{"compound": "FrRbAg2F5", "space_group": "P4/mmm", "method": "r²SCAN", "computed VBM–CBM gap [eV]": 0.0}
{"compound": "La2 Mg1 O6 Sn1", "space_group": "R-3", "method": "SOGGA", "lowest q = 0 optical phonon frequency ν_opt (minus sign if imaginary) [1/cm]": -53.75}
{"compound": "Al4 Ba2 Ge3 In1", "space_group": "P-4m2", "method": "r²SCAN", "bulk modulus B_0 [GPa]": 53}
{"compound": "U2CoS5", "space_group": "C2/c", "method": "GGA-PBEsol", "magnetic moment [μ_B/atom]": 0.4}
{"compound": "ordered In0.125Ga0.875Se0.875S0.125", "space_group": "P3m1", "system": "+1% biaxial strain in the (0001) plane", "method": "PBEsol+D3(BJ)", "electron band mass [m_0]": 0.11}
{"compound": "VPb", "space_group": "P213", "method": "GGA-PBEsol", "lowest q = 0 optical phonon frequency ν_opt (minus sign if imaginary) [1/cm]": 65.63}
{"compound": "NaLaW2O8", "space_group": "I-4", "method": "r²SCAN", "per-atom electron population of the occupied La(5d) states": 1.0, "centroid of the occupied La 5d PDOS (E_VBM = 0) [eV]": -2.86, "per-atom electron population of the occupied La(4f) states": 0.2, "centroid of the occupied La 4f PDOS (E_VBM = 0) [eV]": -1.81, "per-atom electron population of the occupied W(5d) states": 3.1, "centroid of the occupied W 5d PDOS (E_VBM = 0) [eV]": -3.56}
{"compound": "Na1 Nd1 O4 Ti1", "space_group": "P4/nmm", "system": "Co at the Ti position", "method": "r²SCAN with HSE06 band edges", "remark": "further charges may be stable; The perfect crystal gains by a distortion that a defect or a carrier set off in another calculation, so it is probably unstable at 0 K, and these numbers are for the undistorted form", "N_unpaired (q = +2)": 1, "N_unpaired (q = +1)": 2, "N_unpaired (q = -1)": 4, "N_unpaired (q = -2)": 3}
{"compound": "C1 Nb1 Zr2", "space_group": "C2/m", "method": "r²SCAN", "ρ [g/cm^3]": 6.86, "formation energy ΔE_cp relative to the most competing phases [meV per atom]": 199, "cohesive energy E_c [eV/atom]": 6.71, "DOS(E_F) [per eV per atom]": 0.69}
{"compound": "Ag5 O4 P1 Se1", "space_group": "P4/nmm", "system": "C at the O position", "method": "r²SCAN with HSE06 band edges", "remark": "further charges may be stable", "(0/−1) CTL above the VBM [eV]": 1.27, "(0/−1) CTL below the CBM [eV]": 0.08}
{"compound": "NiSi3", "space_group": "P21/m", "method": "r²SCAN", "formation energy from the elements [eV/atom]": -0.1}
{"compound": "N1 Ni3 Sn1", "space_group": "Pm-3m", "system": "+3% biaxial strain in the (111) plane, other dimensions held", "method": "optB88-vdW", "lowest q = 0 optical phonon frequency ν_opt (minus sign if imaginary) [1/cm]": -43.22}
{"compound": "Zr2CuGa2", "space_group": "C2/m", "method": "r²SCAN", "formation energy from the elements [eV/atom]": -0.6}
{"compound": "BaCaPd4In2", "space_group": "P-6m2", "method": "r²SCAN", "elastic tensor component C11 [GPa]": 117, "elastic tensor component C12 [GPa]": 58.7, "elastic tensor component C13 [GPa]": 24.7, "elastic tensor component C33 [GPa]": 63.4, "elastic tensor component C44 [GPa]": 17.2}
{"compound": "amorphous LaAlO3", "system": "Al on La's site", "method": "HSE06", "remark": "this method failed its lab check; a learned potential made the glass; the carrier often lies away from the defect", "standard deviation over sites of the +1/0 transition level above the valence band edge [eV]": 0.18, "standard deviation over sites of the 0/-1 transition level above the valence band edge [eV]": 0.35}
{"compound": "Fe2Pt5Ni3", "space_group": "P4/mmm", "method": "HSE06", "remark": "doubtful: it includes the strain energy of another functional's geometry", "formation energy from the elements [eV/atom]": -0.4}